DFT results

r2SCAN gives Np2Pt2In (P4/mbm) a net magnetic moment of 0.00 μB/formula unit.
r2SCAN+rVV10 gives K2Y2UTe6 (C2/m) a net magnetic moment of 0.00 μB/formula unit.
r2SCAN+rVV10 predicts that monoclinic K2SnBr6 has a net magnetic moment of 0.00 μB/formula unit.
LAK predicts that CrFePtNi (P4mm, tetragonal) (remark: another spin order may be lower) has a net magnetic moment of 6.52 μB/formula unit.
PBE gives Dy2MgGe2 (P4/mbm, tetragonal) (remark: 4f moments left out) a net magnetic moment of 0.00 μB/formula unit.
r2SCAN predicts that YbNiSi2 (Cmcm, orthorhombic) has a net magnetic moment of 0.00 μB/formula unit.
HISS predicts that SrCo2Sb2 (I4/mmm, tetragonal) has a net magnetic moment of 3.48 μB/formula unit.
r2SCAN gives CrMnB8 (P2/m, monoclinic) a net magnetic moment of 0.79 μB/formula unit.
r2SCAN+rVV10 gives CrUSe4 (P2/m, monoclinic) (remark: the magnetic order is undecided) a net magnetic moment of 0.00 μB/formula unit.
optB88-vdW predicts that KFeF3 (P4/mmm, tetragonal) has a net magnetic moment of 0.00 μB/formula unit.
PBE predicts that Sr2CoO3F (P4/nmm) has a net magnetic moment of 0.00 μB/formula unit.
r2SCAN predicts that HoScRu2B4 (Pmn21, orthorhombic) (remark: 4f moments left out) has a net magnetic moment of 0.00 μB/formula unit.
r2SCAN+rVV10 gives In2Ge2S3 (Cm) a net magnetic moment of 0.00 μB/formula unit.
r2SCAN+rVV10 gives AlHSe (P-6m2) a net magnetic moment of 0.00 μB/formula unit.
PBEsol predicts that Rb4TiVF10 (C2/m, monoclinic) (remark: another spin order may be lower) has a net magnetic moment of 3.00 μB/formula unit.
r2SCAN predicts that Ce2NiIr (P21/m, monoclinic) has a net magnetic moment of 0.8 μB/formula unit.
HSE06+D3 gives CsGaAl2As2Te2 (P42/mmc, tetragonal) a net magnetic moment of 0.00 μB/formula unit.
PBE predicts that BaZnAsH (P4/nmm, tetragonal) has a net magnetic moment of 0.00 μB/formula unit.
r2SCAN predicts that Pd8Zr27N24 (R32) has a net magnetic moment of 0.00 μB/formula unit.
r2SCAN gives Y2B3H (R-3m, rhombohedral) a net magnetic moment of 0.00 μB/formula unit.
r2SCAN predicts that Mn2InCrO5 (P63/mmc, hexagonal) (remark: another spin order may be lower) has a net magnetic moment of 13.01 μB/formula unit.
r2SCAN gives Y3Ni2CuAl3 (P-62m, hexagonal) a net magnetic moment of 0.00 μB/formula unit.
r2SCAN predicts that Hf3ZrO8 (I-42m) has a net magnetic moment of 0.00 μB/formula unit.
r2SCAN+rVV10 predicts that Li6AlTa24Se49 (Cm, monoclinic) has a net magnetic moment of 0.00 μB/formula unit.
r2SCAN gives LiTc3Pt2 (P-6m2, hexagonal) a net magnetic moment of 0.00 μB/formula unit.
r2SCAN gives ZnCo2Mn2O8 (C2, monoclinic) (remark: another spin order may be lower) a net magnetic moment of 7.01 μB/formula unit.
r2SCAN predicts that Bi2WO6 (C2/m, monoclinic) has a net magnetic moment of 0.00 μB/formula unit.
r2SCAN+rVV10 predicts that Cs2ZnF4 (I4/mmm, tetragonal) has a net magnetic moment of 0.00 μB/formula unit.
r2SCAN predicts that Sr2AuSb (Fm-3m, cubic) has a net magnetic moment of 0.00 μB/formula unit.
r2SCAN+rVV10 predicts that RbCuCl3 (Pbcn) has a net magnetic moment of 0.00 μB/formula unit.
HSE06 gives LuAsO4 (I41/a) a net magnetic moment of 0.00 μB/formula unit.
PBE predicts that Ba2TiRuO6 (P4/mmm, tetragonal) (remark: doubtful: the k-mesh, or the interpolation on it, may be too coarse; another spin order may be lower) has a net magnetic moment of 0.99 μB/formula unit.